Simulation summary

At the r2SCAN level, TaRu3 (space group Pm-3m) shows a phonon energy below which half of the resistivity at 77 K lies of 15 meV.